Q: What does PET-MAD, harmonic, on a structure that the potential relaxed and DFT didn't give for Ag2Mg2SiO5 (space group Ama2)?
A: The ω_upper/ω_lower of the lowest phonon gap (MLIP, 1 if none) is 1.26, the MLIP zero-point energy E_ZPE is 70.6 meV per atom and the MLIP vibrational entropy S_vib at 298 K is 215 J/(mol K).

Task: estimate the a learned potential, harmonic, on a structure that the potential relaxed and DFT didn't result for La2IrO6 (space group P212121).
Answer: ω_upper/ω_lower of the lowest phonon gap (MLIP, 1 if none) 1.08, MLIP zero-point energy E_ZPE 60.2 meV per atom and MLIP vibrational entropy S_vib at 298 K 207.0 J/(mol K)

Task: estimate the PET-MAD, harmonic, on a structure that the potential relaxed and DFT didn't result for CoAlB (space group Pnma).
Answer: ω_upper/ω_lower of the lowest phonon gap (MLIP, 1 if none) 1.13, MLIP zero-point energy E_ZPE 66.8 meV per atom and MLIP vibrational entropy S_vib at 298 K 50.4 J/(mol K)

Q: What does a learned potential, harmonic, on a structure that the potential relaxed and DFT didn't give for Ta5B3C2 (space group Cmcm)?
A: The ω_upper/ω_lower of the lowest phonon gap (MLIP, 1 if none) is 1.7, the MLIP zero-point energy E_ZPE is 70.1 meV per atom and the MLIP vibrational entropy S_vib at 298 K is 200 J/(mol K).

Q: What does a learned potential, harmonic, on a structure that the potential relaxed and DFT didn't give for Sc5Si3 (space group P63/mcm) (element: Sc)?
A: The ω_upper/ω_lower of the lowest phonon gap (MLIP, 1 if none) is 1, the MLIP zero-point energy E_ZPE is 42.2 meV per atom, the MLIP vibrational entropy S_vib at 298 K is 204.8 J/(mol K), the MLIP-predicted mean scandium phonon frequency is 205 1/cm and the rms displacement of Sc along one axis at 298 K from a machine-learned potential is 0.077 Å.

Task: estimate the a learned potential, harmonic, on a structure that the potential relaxed and DFT didn't result for LiCr(TeO3)2 (space group P3).
Answer: ω_upper/ω_lower of the lowest phonon gap (MLIP, 1 if none) 1.14, MLIP zero-point energy E_ZPE 68.4 meV per atom and MLIP vibrational entropy S_vib at 298 K 199 J/(mol K)

Q: What does PET-OMat, harmonic, on a structure that the potential relaxed and DFT didn't give for Bi2CrSbS6 (space group P21/m)?
A: The ω_upper/ω_lower of the lowest phonon gap (MLIP, 1 if none) is 1, the MLIP zero-point energy E_ZPE is 32.1 meV per atom and the MLIP vibrational entropy S_vib at 298 K is 353 J/(mol K).

Q: What does PET-MAD, harmonic, on a structure that the potential relaxed and DFT didn't give for Ni2NbSi (space group P63/mmc)?
A: The ω_upper/ω_lower of the lowest phonon gap (MLIP, 1 if none) is 1.4, the MLIP zero-point energy E_ZPE is 39.8 meV per atom and the MLIP vibrational entropy S_vib at 298 K is 110.0 J/(mol K).